Computed values

Within r2SCAN+rVV10, Cl2Rh2SSe [Cm, monoclinic] is found to have an energy of formation of -0.76 eV/atom.

intermetallic Ti5Ir4Zn [P4/mmm, tetragonal] was studied in r²SCAN, where its colour CIELAB (L*) equals 74, its colour CIELAB (a*) equals 1, its colour CIELAB (b*) equals -1 and its colour CIELAB (C*) equals 2.